{"compound": "PtTe–1L WSSe (Se side down) interface", "method": "r²SCAN+rVV10 with HSE06 band edges", "remark": "this method failed a lab check: a barrier's change between two contacts, against spectra", "Ec − EF at the interface [eV]": 1.42, "EF − Ev at the interface [eV]": 0.510}